Simulation summary

Crystal, Space group, Case, Theory, Remark, Result, lab value
Rb2AgTmCl6, Fm-3m, -, r2SCAN+rVV10, 4f moments left out, net magnetization 0.0 Bohr magnetons per atom, -
Ca2H3, "P-3m1, trigonal", -, r2SCAN+rVV10, -, crystallographic density Dx 1.95 g cm⁻³; cohesion energy 2.85 eV atom⁻¹; electronic DOS g(EF) 0.175 per eV per atom, -
ZB indium phosphide, -, -1% uniaxial strain along [111], hybrid DFT (HSE06), -, theoretical lowest direct band-gap energy E_dir 1.296 eV, "unstrained InP (sphalerite, F-43m): band gap = 1.35 eV (at Γ)"
CrNaPO4, "P21/m, monoclinic", -, r2SCAN+U+rVV10, -, crystallographic density Dx 3.56 g cm⁻³; energy above the convex hull of competing phases 56 meV atom⁻¹, -
full-Heusler SnNiRh2, -, -, DFT (r2SCAN), -, crystallographic density Dx 11.00 g cm⁻³; cohesion energy 4.97 eV atom⁻¹, -
AlGa3Sb4, "P-43m, cubic", -, r2SCAN+rVV10, -, E_f -0.2 eV atom⁻¹, -
Sr2Zn2O(BO3)2, P-6, -, hybrid DFT (HSE06), -, theoretical minimum direct band gap 4.56 eV, -
SrCaTi2O6, I-42m, -0.5% uniaxial strain along [110], DFT-PBE, -, E_strained − E_unstrained 0.006 meV atom⁻¹; uniaxial tensile stress (negative in compression) -0.739 GPa, -
HfMoNbC, "P-6m2, hexagonal", -, DFT-PBEsol, -, density of electronic states g(E) within roughly 0.2 eV on either side of the Fermi level 0.783 states/eV per atom, -
RuTiAs, "P-62m, hexagonal", -, DFT (r2SCAN), -, crystallographic density Dx 8.31 g cm⁻³; cohesion energy 5.39 eV atom⁻¹; electronic DOS g(EF) 0.95 per eV per atom, -
MoNbZrC2, "R3m, rhombohedral", -, PET-OMat-S (machine-learned potential), -, E_f -0.5 eV atom⁻¹, -
KAsS2, R-3m, -, DFT-PBEsol, -, E_f -0.6 eV atom⁻¹, -
ZnMnCa2Sb2F2, "R3m, rhombohedral", -, DFT (r2SCAN), -, net magnetization 0.0 Bohr magnetons per atom, -
GaInN2, "R3m, rhombohedral", -1.5% uniaxial strain along [0001], DFT-PBEsol, -, volume 13 Å^3/atom, -
LaGeBr, "P-3m1, trigonal", -, vdW-DF-cx, -, energy of exfoliation 13.3 meV/Å²; monolayer ionization potential 4.18 eV; 2D magnetization M2D of a freestanding layer 0 μB per nm²; theoretical band gap shift of the free-standing single layer relative to the bulk 0.00 eV; vacuum-level shift from one side of a freestanding layer to the other 0.00 eV, -
defect chalcopyrite zinc thiogallate(100), -, -, r2SCAN+rVV10, -, valence band maximum below the vacuum level 6.5 eV, -